With r2SCAN, we obtain for pyrochlore La2Zr2O7 a volume of the unit cell (Z = 8) of 1265 Å³.
Calculations on Cd3SnS3Te (space group Amm2) with r2SCAN yield a conventional cell volume (Z = 2) of 382.1 Å³ and a volume per atom of 23.88 Å³.
With r2SCAN, we obtain for Zr3Tl4 (space group P4/mbm, no. 127) a cell volume V of 346.1 Å³ and a number of formula units Z of 2.
With r²SCANh, we obtain for Ba2LaNbO6 (space group C2/m, no. 12) a conventional cell volume of 321.8 Å³ and a number of atoms in the cell of 20.
With PET-MAD-S 1.6 (machine-learned potential), we obtain for SrCaBr2 (space group R-3m, no. 166) a unit cell volume (hexagonal axes) of 486.9 Å³ and a number of formula units Z of 3.
With PET-MAD-S 1.6+D3(BJ) (machine-learned potential), we obtain for HgB2C8N8 (space group P-3m1, no. 164) a conventional cell volume (Z = 1) of 318.7 Å³.
With TM, we obtain for In4NSb3 (space group P3m1, no. 156) a volume of the conventional unit cell of 233.6 Å³ and a number of atoms in the cell of 8.
Calculations on MgScGaO4 (space group R3m) with SevenNet-l3i5 (machine-learned potential) yield a unit cell volume (hexagonal axes, 21 atoms) of 243.6 Å³.
Calculations on ZrNiAl-type YbPdSn with r2SCAN yield a unit cell volume of 194.6 Å³, a number of atoms in the cell of 9 and a volume per atom of 21.62 Å³.
Calculations on Li2PtCl6 (space group P-31m, no. 162) with vdW-DF-cx yield a unit cell volume (9 atoms) of 198.3 Å³.
Calculations on FeMn3Si4 (space group R3, no. 146) with PBEsol yield a unit cell volume (hexagonal axes) of 264.8 Å³ and a number of formula units Z of 3.
With r²SCANh, we obtain for Zn7Sn(O2)8 (space group R-3, no. 148) a cell volume (hexagonal axes, Z = 3) of 733.7 Å³ and a volume per atom of 10.19 Å³.